## antifluorite magnesium stannide (Fm-3m, No. 225)
vdW-DF-C09 results
conventional cell volume: 309.6 Å³
number of atoms in the cell: 12

## Ba4CuO5 (I4/m, No. 87)
DFT (r2SCAN) results
conventional cell volume: 372.7 Å³
number of atoms in the cell: 20

## In2GaAl4As7 (Imm2, No. 44)
PET-OMAD-S (machine-learned potential) results
conventional cell volume: 679.6 Å³
number of atoms in the cell: 28

## lutetium stannate (Fd-3m, No. 227)
hybrid DFT (HSE06) results
conventional cell volume: 1093 Å³
number of formula units Z: 8
volume per atom: 12.42 Å³